First-principles data

According to r2SCAN meta-GGA, CsZn4(BO3)(PO4)2 (P21/m) has an ε_∞ of 2.60, an ε_ion of 3.92, a refraction index of 1.61, a linear birefringence of 0.043, a below-bandgap Fresnel reflectance of 0.055 and an electronic polarizability of 23.2 Å³ per formula unit. At the HSE06 hybrid DFT level, Zn2Ge3O8 (No. 212) shows an ε_∞ of 3.50, a refraction index of 1.87, a linear birefringence of 0.000, a below-bandgap Fresnel reflectance of 0.092 and an electronic polarizability of 15.1 Å³ per formula unit. According to r2SCAN+U and HSE06, AgFeV2O7 (No. 2) has an ε_∞ of 4.68, an ε_ion of 10.1, a refraction index of 2.16, a linear birefringence of 0.082, a below-bandgap Fresnel reflectance of 0.135 and an electronic polarizability of 18.6 Å³ per formula unit. At the HSE06 hybrid DFT level, AuInTe2 (I-42m) shows an ε_∞ of 8.13, a refraction index of 2.85, a linear birefringence of 0.182, a below-bandgap Fresnel reflectance of 0.231 and an electronic polarizability of 22.4 Å³ per formula unit. In experiments on AuInTe2 (amorphous), the refractive index is 3.8 (film, at 650 nm).